According to HSE06 hybrid DFT, monoclinic Bi3SbSe6 (P21/m, #11) has a theoretical layer band gap of 1.49 eV.
At the r2SCAN+rVV10 level, NbTeSe (R3m) shows a theoretical layer band gap of 0.00 eV.
According to HSE06 hybrid DFT, monoclinic Cd3Cu2Br8 (C2/m, #12) has a theoretical layer band gap of 3.41 eV.
At the r2SCAN+rVV10 level, rhombohedral Mn3PS8 (R-3m, #166) shows a theoretical layer band gap of 0.42 eV and a theoretical layer least direct gap within one spin of 0.54 eV.
At the HSE06 hybrid DFT level, trigonal titanium dichloride (TiCl2) (P-3m1, #164) shows a theoretical layer band gap of 2.68 eV.
According to HSE06 hybrid DFT, monoclinic URbOBr4 (C2/m, #12) has a theoretical layer band gap of 3.30 eV.
At the r2SCAN+rVV10 level, MgGa2S4 (R-3m) shows a theoretical layer band gap of 1.85 eV.
According to HSE06 hybrid DFT, monoclinic V2MgBr6 (C2/m, #12) has a theoretical layer band gap of 4.24 eV.
At the HSE06 hybrid DFT level, PbSnBr4 (C2/m) shows a theoretical layer band gap of 3.02 eV.
According to r2SCAN+rVV10, Ti2NbSe6 (C2/m) has a theoretical layer band gap of 0.00 eV.
At the HSE06 hybrid DFT level, orthorhombic zinc dicyanamide (ZnC4N6) (Pnma, #62) shows a theoretical layer band gap of 6.27 eV.
At the r2SCAN+rVV10 level, orthorhombic SnZrTe4 (Cmc21, #36) shows a theoretical layer band gap of 0.91 eV, a theoretical layer least direct gap of 1.03 eV and a theoretical layer band gap with spin-orbit coupling of 0.76 eV.
At the r2SCAN+rVV10 level, tetragonal RhBaB (P4/nmm, #129) shows a theoretical layer band gap of 0.00 eV.
According to HSE06 hybrid DFT, orthorhombic Sn2SeS3 (Pmn21, #31) has a theoretical layer band gap of 1.89 eV.
At the HSE06 hybrid DFT level, monoclinic C6H8AgBrN2 (P21/c, #14) shows a theoretical layer band gap of 4.11 eV.
At the HSE06 hybrid DFT level, monoclinic C13H14Cl2N2Pb (P21/m, #11) shows a theoretical layer band gap of 3.63 eV.